Computed values

CaNi2Sn (space group P6_3/mmc) / r2SCAN meta-GGA / unsigned quadrupole coupling constant (QCC) of Ni 11.5 MHz / highest nuclear quadrupole resonance frequency of nickel 5.75 MHz / principal EFG component V_zz at the Sn site 23.3 ×10²¹ V/m² / Sn quadrupolar asymmetry parameter η_Q 0.00
scandium iodide (space group R-3), H_i, growth conditions giving the lowest defect formation energy / r²SCAN+rVV10 with HSE06 band edges / defect formation enthalpy with the Fermi energy at midgap 2.04 eV
cadmium diarsenide (space group I4_122) / PET-OMAD-S (machine-learned potential) / C44 29.79 GPa / Poisson's ratio (Hill) 0.303
Ca4P6O19 (space group P-1), v_Ca, 2i site, fractional coordinates 0.19, 0.01, 0.63, growth regime where this defect forms most readily / r²SCAN with HSE06 band edges (remark: further charges may be stable) / ΔE_f(q = 0) with the Fermi energy at the VBM 4.25 eV / ΔE_f(q = -1) with the Fermi energy at the VBM 4.72 eV / ΔE_f(q = -2) with the Fermi energy at the VBM 7.26 eV
BaAsS3 (space group P2_1/c) / r²SCAN+rVV10 / vibrational free energy at 50 K 35 meV per atom / vibrational free energy at 100 K 30 meV per atom / vibrational free energy at 200 K 10 meV per atom / vibrational free energy at 298 K -20 meV per atom / vibrational free energy at 600 K -155 meV per atom / vibrational free energy at 1000 K -392 meV per atom
TaNbCo2Sn2 (space group Pm) / r2SCAN meta-GGA / energy above the ground-state hull 0.0 meV per atom / cohesive energy E_c 5.33 eV per atom / density 10.05 g/cm^3 / ΔH_f (incl. SOC) -0.274 eV per atom
CoGa8Sn7F40 (space group C2) / r2SCAN meta-GGA / density 4.61 g/cm^3 / energy relative to the most stable decomposition products 20 meV per atom / cohesive energy E_c 4.19 eV per atom
TaNb3C2N2 (space group P-6m2), (11-20) surface, 7.5 Å film / HSE06 hybrid DFT / work function 4.1 eV
glassy 81.8In2O3-18.2MgO (mol%) / r²SCAN+rVV10 (remark: a learned potential made the glass; this method failed its lab check; its conductivities tend to be low) / AF thermal conductivity at 600 K 0.875 W m⁻¹ K⁻¹
RbCsI2O6 (space group Pm) / r2SCAN meta-GGA / low-frequency dielectric constant 7
scheelite hafnium germanate, H_O, 1 of 16 replaced / MACE-MPA-0 (machine-learned potential) / energy of substitution 3.7 eV
amorphous Hf39Zr36La25 oxide / r²SCAN+rVV10 (remark: a learned potential made the glass; this method failed its lab check; its conductivities tend to be low) / AF thermal conductivity at 600 K 0.976 W m⁻¹ K⁻¹
Pt2CoGa (space group I4/mmm) / r2SCAN meta-GGA / magnitude of the Pt spin magnetic moment with spin-orbit coupling 0.15 Bohr magnetons / magnitude of the Co spin magnetic moment with spin-orbit coupling 2.02 Bohr magnetons / total spin magnetic moment with spin-orbit coupling 2.18 μB per formula unit
BaGeTeO6 (space group P-6c2) / r2SCAN meta-GGA (remark: signs depend on the cell's orientation) / SHG coefficient d22 -1.30 pm/V
bismuth scandate(111) (space group C2/c) / r²SCAN+rVV10 / surface semilocal EA 2.43 eV / surface semilocal ionization energy 5.57 eV
Ca2MnAlO6 (space group P2_1/c) / r²SCAN+U / volume dependence of the magnetic moment, ∂ln m/∂ln V 0.13 / bulk modulus 187 GPa